Calculated properties

Within r²SCAN, HfCuAl (P-6m2) is found to have a formation energy relative to the convex hull of 58 meV per atom, an E$_{coh}$ of 5.00 eV atom⁻¹, a DOS at the Fermi level of 0.47 per eV per atom, a band-structure Sommerfeld coefficient γ$_{band}$ of 3.30 mJ/(mol K²), a mass per unit volume of 9.14 g cm⁻³ and an energy of formation including the spin-orbit interaction of -0.382 eV atom⁻¹. Cs2 La1 O6 Ru1 (I4/mmm, tetragonal) was studied in PBEsol+DMFT, where its γ$_{el}$ equals 24.64 mJ/(mol K²). Within r²SCAN+rVV10, quasi-harmonic to first order, at constant pressure, with the electrons' part, if any, InAl$_{2}$As$_{3}$ (Cc) is found to have a r2SCAN isobaric heat capacity at 300 K of 135.6 J/(mol K). Within r²SCAN, Mo$_{2}$C (Pnnm) is found to have a formation energy relative to the convex hull of 0.0 meV per atom, an E$_{coh}$ of 6.42 eV atom⁻¹, a DOS at the Fermi level of 0.56 per eV per atom, a band-structure Sommerfeld coefficient γ$_{band}$ of 3.96 mJ/(mol K²) and a mass per unit volume of 9.11 g cm⁻³. As measured, Mo2C (alpha-Mo2C, orthorhombic, Pbcn) has a Sommerfeld coefficient of 6.81 mJ/(mol K²) (polycrystal, nominal composition Mo0.65C0.35, calorimetry). As measured, Mo2C (hexagonal, P63/mmc) has a density of 9.12 g/cm³ (theoretical density). As measured, Mo2C (β, hexagonal, P63/mmc) has a cohesive energy of 7.18 eV per atom (atomization energy from thermochemical data at 298 K). Within r²SCAN+rVV10, CoTaTe$_{2}$ (P3m1) is found to have a C$_{V}$,m at 50 K of 31.6 J/(mol K), a C$_{V}$,m at 100 K of 65.6 J/(mol K), a C$_{V}$,m at 200 K of 88.4 J/(mol K), a C$_{V}$,m at 298 K of 94.4 J/(mol K), a C$_{V}$,m at 600 K of 98.4 J/(mol K) and a C$_{V}$,m at 1000 K of 99.2 J/(mol K). Within r²SCAN, V2Rh9Al (P4/mmm) is found to have a formation energy relative to the convex hull of 22 meV per atom, an E$_{coh}$ of 5.62 eV atom⁻¹, a DOS at the Fermi level of 0.64 per eV per atom, a band-structure Sommerfeld coefficient γ$_{band}$ of 18.1 mJ/(mol K²) and a mass per unit volume of 10.79 g cm⁻³. glassy Si$_{0.42}$Al$_{0.23}$Mg$_{0.23}$Sr$_{0.12}$O$_{0.7}$N$_{0.55}$ was studied in r²SCAN+rVV10 (remark: a learned potential made the glass), where its vibrational contribution to the entropy at 300 K equals 1.74 k_B per atom and its phonon zero-point energy equals 91.6 meV per atom. Hf$_{2}$TiIr$_{2}$In$_{3}$ (Amm2) was studied in r²SCAN, where its formation energy relative to the convex hull equals 14 meV per atom, its E$_{coh}$ equals 5.51 eV atom⁻¹, its DOS at the Fermi level equals 0.27 per eV per atom, its band-structure Sommerfeld coefficient γ$_{band}$ equals 5.12 mJ/(mol K²), its mass per unit volume equals 12.36 g cm⁻³ and its energy of formation including the spin-orbit interaction equals -0.654 eV atom⁻¹. Within r²SCAN+rVV10, La$_{2}$NiTe (R$\bar{3}$m) is found to have a formation energy relative to the convex hull of 105 meV per atom, an E$_{coh}$ of 4.91 eV atom⁻¹, a DOS at the Fermi level of 0.38 per eV per atom, a band-structure Sommerfeld coefficient γ$_{band}$ of 3.52 mJ/(mol K²), a mass per unit volume of 6.55 g cm⁻³ and an energy of formation including the spin-orbit interaction of -0.941 eV atom⁻¹. ScAsS$_{3}$ (Pnma) was studied in r²SCAN+rVV10, where its vibrational entropy at 50 K equals 15.0 J/(mol K), its vibrational entropy at 100 K equals 44.0 J/(mol K), its vibrational entropy at 200 K equals 101.0 J/(mol K), its vibrational entropy at 298 K equals 143.5 J/(mol K), its vibrational entropy at 600 K equals 226.0 J/(mol K) and its vibrational entropy at 1000 K equals 288.5 J/(mol K). BaInAl (Pnma) was studied in r²SCAN, where its formation energy relative to the convex hull equals 13 meV per atom, its E$_{coh}$ equals 3.14 eV atom⁻¹, its DOS at the Fermi level equals 0.14 per eV per atom, its band-structure Sommerfeld coefficient γ$_{band}$ equals 1.02 mJ/(mol K²) and its mass per unit volume equals 5.17 g cm⁻³. Within r²SCAN, Y$_{2}$FeSn$_{4}$ (Amm2) is found to have a formation energy relative to the convex hull of 116 meV per atom, an E$_{coh}$ of 4.14 eV atom⁻¹, a DOS at the Fermi level of 0.43 per eV per atom, a band-structure Sommerfeld coefficient γ$_{band}$ of 7.14 mJ/(mol K²), a mass per unit volume of 6.87 g cm⁻³ and an energy of formation including the spin-orbit interaction of -0.433 eV atom⁻¹. Mn$_{5}$Ga$_{2}$B$_{2}$ (Cmce) was studied in r²SCAN, where its formation energy relative to the convex hull equals 91 meV per atom, its E$_{coh}$ equals 4.03 eV atom⁻¹, its DOS at the Fermi level equals 0.32 per eV per atom, its band-structure Sommerfeld coefficient γ$_{band}$ equals 6.84 mJ/(mol K²) and its mass per unit volume equals 7.00 g cm⁻³. Within r²SCAN, Gd$_{2}$Pt$_{4}$ZnSi$_{3}$ (P$\bar{4}$m2) is found to have a formation energy relative to the convex hull of 0.0 meV per atom, an E$_{coh}$ of 5.72 eV atom⁻¹, a DOS at the Fermi level of 0.44 per eV per atom, a band-structure Sommerfeld coefficient γ$_{band}$ of 10.3 mJ/(mol K²), a mass per unit volume of 11.78 g cm⁻³ and an energy of formation including the spin-orbit interaction of -1.087 eV atom⁻¹. Ru$_{7}$Co (Fm$\bar{3}$m) was studied in PBEsol+DMFT, where its γ$_{el}$ equals 24.280 mJ/(mol K²). Ba$_{7}$Cu$_{3}$ (P6$_{3}$mc) was studied in r²SCAN, where its formation energy relative to the convex hull equals 75 meV per atom, its E$_{coh}$ equals 2.54 eV atom⁻¹, its DOS at the Fermi level equals 0.89 per eV per atom, its band-structure Sommerfeld coefficient γ$_{band}$ equals 20.9 mJ/(mol K²) and its mass per unit volume equals 4.31 g cm⁻³. Within r²SCAN, ZrPdSb (Pnma) is found to have a formation energy relative to the convex hull of 29 meV per atom, an E$_{coh}$ of 4.92 eV atom⁻¹, a DOS at the Fermi level of 0.41 per eV per atom, a band-structure Sommerfeld coefficient γ$_{band}$ of 2.88 mJ/(mol K²), a mass per unit volume of 8.97 g cm⁻³ and an energy of formation including the spin-orbit interaction of -0.799 eV atom⁻¹. Sr$_{4}$La$_{2}$Sb$_{3}$O$_{2}$ (I4/mmm) was studied in r²SCAN+rVV10, where its formation energy relative to the convex hull equals 61 meV per atom, its E$_{coh}$ equals 4.73 eV atom⁻¹, its DOS at the Fermi level equals 0.37 per eV per atom, its band-structure Sommerfeld coefficient γ$_{band}$ equals 9.7 mJ/(mol K²), its mass per unit volume equals 5.33 g cm⁻³ and its energy of formation including the spin-orbit interaction equals -1.976 eV atom⁻¹. ScGe (Cmcm) was studied in a learned potential, quasi-harmonic to first order, at constant pressure, without any electrons' part, on a structure that the potential relaxed and DFT didn't, where its heat capacity at constant pressure at 300 K by a learned potential equals 47.2 J/(mol K). Within r²SCAN, Y$_{2}$Hf$_{3}$Zn$_{2}$ (R3m) is found to have a formation energy relative to the convex hull of 91 meV per atom, an E$_{coh}$ of 4.45 eV atom⁻¹, a DOS at the Fermi level of 0.53 per eV per atom, a band-structure Sommerfeld coefficient γ$_{band}$ of 8.75 mJ/(mol K²), a mass per unit volume of 8.95 g cm⁻³ and an energy of formation including the spin-orbit interaction of -0.128 eV atom⁻¹. Within r²SCAN, Y$_{2}$FeNi$_{3}$P$_{4}$ (P$\bar{4}$m2) is found to have a formation energy relative to the convex hull of 61 meV per atom, an E$_{coh}$ of 5.04 eV atom⁻¹, a DOS at the Fermi level of 0.48 per eV per atom, a band-structure Sommerfeld coefficient γ$_{band}$ of 11.2 mJ/(mol K²) and a mass per unit volume of 6.20 g cm⁻³. Within r²SCAN, SrRhGa$_{4}$ (Cmcm) is found to have a formation energy relative to the convex hull of 90 meV per atom, an E$_{coh}$ of 3.61 eV atom⁻¹, a DOS at the Fermi level of 0.39 per eV per atom, a band-structure Sommerfeld coefficient γ$_{band}$ of 5.58 mJ/(mol K²) and a mass per unit volume of 6.72 g cm⁻³. Within r²SCAN, Ca3Mg7Rh4 (C2/m) is found to have a formation energy relative to the convex hull of 52 meV per atom, an E$_{coh}$ of 3.20 eV atom⁻¹, a DOS at the Fermi level of 0.35 per eV per atom, a band-structure Sommerfeld coefficient γ$_{band}$ of 11.6 mJ/(mol K²) and a mass per unit volume of 3.99 g cm⁻³. Within GGA-PBEsol, SnSi3O8 (Pmmm) is found to have a frequency of the lowest Γ-point optical mode (negative values denote imaginary frequencies) of 133.6 1/cm, a ⟨ε$_{∞}$⟩ of 3.757, an average linear CTE at 300 K of 4.873 ×10⁻⁶ K⁻¹, a mode-averaged Grüneisen parameter at T = 300 K of 1.259, a C$_{P}$(T = 300 K) of 192.8 J/(mol K) and an entropy at 298.15 K of 144.8 J/(mol K).